With r2SCAN+rVV10, we obtain for BiSbCl (space group C2/m) a DOS effective mass m*_DOS (holes) of 0.44 m_0, an effective DOS N_v (T = 300 K) of 7.4e+18 cm^-3 and an energy offset between the first and second valence bands of 0.16 eV.
With r²SCAN, we obtain for Pr4O4Se3 (space group Amm2) an energy offset between the first and second valence bands of 0.05 eV.
Calculations on Lu4PdGa12 (space group Im-3m) with r²SCAN yield a C_abs/V of a small sphere in water (400–700 nm) of 11 μm²/μm³ and a C_abs/V of a small sphere in water (700–1350 nm) of 3.3 μm²/μm³.
With r²SCAN, we obtain for D03 NdMg3 a lightness in the CIE L*a*b* color space of 80, a CIE 1976 a* coordinate of -9, a CIELAB b* of 3 and a C* of 10.
With r2SCAN shifted to the HSE06 gap, we obtain for AgCrSe2 (silver chromium diselenide) (space group R3m) a calculated offset of the absorption onset above the band gap of 0.77 eV, a direct absorption edge (α = 10 μm⁻¹) of 1.66 eV, a direct-transition absorption coefficient α(589 nm) of 29 per μm and a theoretical maximum power conversion efficiency of a 0.5 μm thick solar cell from direct absorption of 10.9 %.
With r2SCAN+rVV10, we obtain for TiGeTe6 (space group C2/m) (at 600 K) an upper cut-off frequency enclosing 50% of the integrated spectral thermal conductivity κ(ω) for 100 nm grains of 40 cm-1 and an upper cut-off frequency enclosing 90% of the integrated spectral thermal conductivity κ(ω) for 100 nm grains of 93 cm-1.
With r2SCAN+rVV10, we obtain for F-43m ZrCoBi(110) on Fm-3m K2O(110) a separation work of 2.14 J/m2, a d_min (film–substrate) of 2.00 angstrom and an interface dipole Δ of 4.07 eV.
With r2SCAN+U, we obtain for LiCrCl4 (space group Imma) (remark: without LO-TO splitting) a highest optical phonon frequency at Γ of 386 cm-1.
Calculations on Pd8Ga2Se (space group C2/m) with r²SCAN yield an elastic stiffness C11 of 160 GPa, an elastic stiffness C12 of 125 GPa, an elastic stiffness C13 of 126 GPa, an elastic stiffness C22 of 216 GPa, an elastic stiffness C23 of 153 GPa and an elastic stiffness C33 of 188 GPa.
Calculations on the Cl_O defect (site 4 of 4) in Ti3VO8 (space group P2/m) (1 of 32 replaced) with r²SCAN yield a net spin magnetization integrated over the cell of 5 μ_B and a maximum local spin moment of 1.118 μ_B.
Calculations on orthorhombic Cu2GeTe3(101) deposited on rhombohedral Bi2Te2S(0001) with r2SCAN+rVV10 yield a d_min (film–substrate) of 2.65 angstrom.
With r²SCAN, we obtain for Sr2In2O5 (space group C2/m) a Sr root mean square displacement (1D RMSD) at 0 K of 0.039 angstrom, an In root mean square displacement (1D RMSD) at 0 K of 0.033 angstrom and an O root mean square displacement (1D RMSD) at 0 K of 0.058 angstrom.
Calculations on CsKAsF6 (space group P3m1) with r²SCAN yield a cell volume per atom of 17 A^3/atom.
Calculations on Cu2ZnTi2Ta2O12 (space group Pnnn) with HSE06, on the structure from r2SCAN+U, of the electrons alone, at long wavelengths yield a n of 2.320 and a birefringence Δn of 0.067.
With r²SCAN, we obtain for apatite-type Ba5V3O12F a mean polar LO phonon energy of 40 meV.
With r²SCAN, we obtain for Y2CoGaC (space group P4/mmm) a mean combined spin moment of each Co atom and the polarization it induces of 1.49 μ_B.